Simulation summary

Calculations on FeInF6 (R-3, No. 148) with r2SCAN+U and HSE06 yield a highest polar longitudinal frequency of 638 cm-1.
Calculations on Ba3AgUS6 (R-3c, No. 167) with r2SCAN+rVV10 and PBEsol+U yield a highest polar longitudinal frequency of 332 cm-1.